Calculated properties

Within r2SCAN+rVV10, an AuZn(111) (Pm-3m)/ZrCl2(0001) (R3m) stack (remark: this method failed a lab check: work of separation) is found to have an interface separation energy of 0.35 J m⁻². Sn(100)/CaTiO3(100) was studied in r2SCAN+rVV10 (remark: this method failed a lab check: a work of adhesion's change between two substrates), where its work of interfacial separation per unit area equals 0.70 J m⁻², its work of adhesion (limited to the metal's work of cohesion) equals 0.70 J m⁻² and its θc equals 80 degrees. Within r2SCAN+rVV10, Cmce BaB2Se6(001) on Pnma Ca3AsN(100) is found to have an interface separation energy of 0.630 J m⁻² and a shortest interfacial contact distance of 2.88 Å. Within r2SCAN+rVV10, a Mn3Ga(001) (I4/mmm)/BaTiO3(010) (Amm2) stack (remark: this method failed a lab check: work of separation) is found to have an interface separation energy of 1.38 J m⁻². Within r2SCAN+rVV10, a KMgF3(100) (Pm-3m)/Bi2TeO5(100) (Aem2) stack is found to have an interface separation energy of 0.770 J m⁻², a shortest interfacial contact distance of 2.18 Å and a potential step due to the interface dipole of 0.581 eV. Within r2SCAN+rVV10, a Ba2NF(10-14) (R-3m)/InGaAs2(001) (P-4m2) [zincblende (100)] stack, coincidence cell 2 is found to have an interface separation energy of 1.22 J m⁻², a shortest interfacial contact distance of 1.84 Å and a potential step due to the interface dipole of -2.12 eV. a PdCoO2(01-12) (R-3m)/Cu(111) (Fm-3m) stack, coincidence cell 2 was studied in r2SCAN+rVV10, where its interface separation energy equals 2.14 J m⁻², its shortest interfacial contact distance equals 1.95 Å and its contact potential equals 0.190 eV. a Ti(0001) (P63/mmc)/Ho(0001) (P63/mmc) stack was studied in r2SCAN+rVV10, where its interface separation energy equals 3.16 J m⁻², its shortest interfacial contact distance equals 2.90 Å and its contact potential equals 1.22 eV. a Sr2Ta2O7(010) (Cmcm)/CaZrO3(001) (Pnma) stack was studied in r2SCAN+rVV10, where its interface separation energy equals 1.14 J m⁻², its shortest interfacial contact distance equals 2.35 Å and its potential step due to the interface dipole equals -0.0380 eV. Within r2SCAN+rVV10, P21/m V2O5(001) on P-3m1 Ge2As2Te5(0001) is found to have an interface separation energy of 0.40 J m⁻², a shortest interfacial contact distance of 2.90 Å and a potential step due to the interface dipole of 2.64 eV. Within r2SCAN+rVV10, an Al(100) (Fm-3m)/Ir2P(100) (Fm-3m) stack is found to have an interface separation energy of 6.41 J m⁻², a shortest interfacial contact distance of 2.50 Å and a contact potential of -0.893 eV. a CdF2(111) (Fm-3m)/K2HgO2(001) (I4/mmm) stack was studied in r2SCAN+rVV10, where its interface separation energy equals 0.287 J m⁻², its shortest interfacial contact distance equals 2.73 Å and its potential step due to the interface dipole equals 1.50 eV. Fddd TiGe2(010) on Fd-3m YNi2(111) was studied in r2SCAN+rVV10, where its interface separation energy equals 3.46 J m⁻², its shortest interfacial contact distance equals 2.30 Å and its contact potential equals 0.96 eV. a GeO2(101) (P42/mnm)/PrNbO4(110) (C2/c) stack was studied in r2SCAN+rVV10, where its interface separation energy equals 1.17 J m⁻², its shortest interfacial contact distance equals 1.85 Å and its potential step due to the interface dipole equals 2.61 eV. Within r2SCAN+rVV10, Ni(111) on Ga2O3(0001) (corundum structure) (remark: this method failed a lab check: a work of adhesion's change between two substrates) is found to have a work of interfacial separation per unit area of 1.45 J m⁻², a work of adhesion (limited to the metal's work of cohesion) of 1.45 J m⁻² and a θc of 114 degrees. a ScRh3(111) (Pm-3m)/Nb4AlC3(0001) (P63/mmc) stack was studied in r2SCAN+rVV10, where its interface separation energy equals 4.78 J m⁻², its shortest interfacial contact distance equals 2.52 Å and its contact potential equals -0.24 eV. Within r2SCAN+rVV10, a NaInSe2(10-14) (R-3m)/La2O2Se(01-11) (P-3m1) stack is found to have an interface separation energy of 0.81 J m⁻², a shortest interfacial contact distance of 2.27 Å and a potential step due to the interface dipole of 0.68 eV. Within r2SCAN+rVV10, a CdSe(110) (F-43m)/SiO2(01-11) (P3221) stack is found to have an interface separation energy of 0.211 J m⁻², a shortest interfacial contact distance of 2.14 Å and a potential step due to the interface dipole of 0.258 eV. Within r2SCAN+rVV10, a SrTe(100) (Fm-3m)/HfO2(11-1) (P21/c) stack is found to have an interface separation energy of 0.624 J m⁻², a shortest interfacial contact distance of 2.42 Å and a potential step due to the interface dipole of -0.376 eV. Within r2SCAN+rVV10, a SrS(100) (Fm-3m)/Cs2HgO2(001) (I4/mmm) stack is found to have an interface separation energy of 0.543 J m⁻², a shortest interfacial contact distance of 2.68 Å and a potential step due to the interface dipole of 3.40 eV. Within r2SCAN+rVV10, a TiAl(101) (P4/mmm)/Ca3PN(100) (Pm-3m) stack, coincidence cell 4 (remark: this method failed a lab check: work of separation) is found to have an interface separation energy of 1.85 J m⁻². Within r2SCAN+rVV10, Cr(110)/Y2O3(110) (remark: this method failed a lab check: a work of adhesion's change between two substrates) is found to have a work of interfacial separation per unit area of 1.39 J m⁻², a work of adhesion (limited to the metal's work of cohesion) of 1.39 J m⁻² and a θc of 124 degrees. a BaSrTi2O6(110) (I4mm) [perovskite (100)]/Pb2ZrTiO6(110) (I4mm) [perovskite (100)] stack was studied in r2SCAN+rVV10, where its interface separation energy equals 2.66 J m⁻², its shortest interfacial contact distance equals 1.96 Å and its potential step due to the interface dipole equals -2.09 eV. a GaAs(110) (F-43m)/ZnGeAs2(110) (I-42d) stack was studied in r2SCAN+rVV10, where its interface separation work (W_sep) equals 1.68 J m⁻², its shortest interfacial contact distance equals 2.41 Å and its interface dipole barrier equals -0.08 eV.